Simulation summary

Formula & Symmetry & Theory & Calculated bandgap difference (lowest direct − fundamental, DD-RSH-CAM) [eV] \\
\hline
B1 scandium nitride & - & DD-RSH-CAM & 1.07 \\
orthorhombic SiSe (silicon monoselenide) & Pmna, #53 & DD-RSH-CAM with spin-orbit coupling & 0.00 \\
monoclinic In₈Ga₃N₁₁ & P2₁, #4 & DD-RSH-CAM with spin-orbit coupling & 0.00 \\
monoclinic Yb₂LuNbO₆ & P2₁/c, #14 & DD-RSH-CAM with spin-orbit coupling & 0.00 \\
tetragonal AgBr (silver bromide) & P4/nmm, #129 & DD-RSH-CAM with spin-orbit coupling & 0.17 \\